Calculated properties

formula; symmetry; case; method; remark; electron effective mass [m_0]
alpha-NaNH₂; #70; -; r2SCAN; -; 0.47
Na₃CrCl₆; #163; -; r2SCAN+U; -; 8.50
AsTeS₂; #1; -; rVV10; doubtful; 0.25
Ga₄GeSb₂Te; #121; -; r2SCAN; -; 0.03
Bi₂SiN₂O₂; #164; lattice fixed to that of Bi₂CN₂O₂; mTASK; -; 0.71
Bi2YInO6; Pc; -; PBEsol; doubtful; 1.40
ScGa2AlN4; Pm; at 4 GPa; PBEsol; -; 0.29
LiAgAuTaTe₄; #16; -; r2SCAN; -; 0.90